Simulation summary

At the r²SCAN with the coupling to phonons level, rhombohedral Sc2In2N (R-3m, rhombohedral) shows a r2SCAN electronic specific heat coefficient γ, including any spin-orbit correction of 9.84 mJ/(mol K²). At the r²SCAN with the coupling to phonons level, orthorhombic Ti3GaN (Cmcm, orthorhombic) shows a r2SCAN electronic specific heat coefficient γ, including any spin-orbit correction of 9.13 mJ/(mol K²). According to r²SCAN with the coupling to phonons, tetragonal BaLa5In2 (P4/mmm, tetragonal) (spin-orbit: if heavy) has a r2SCAN electronic specific heat coefficient γ, including any spin-orbit correction of 98.93 mJ/(mol K²).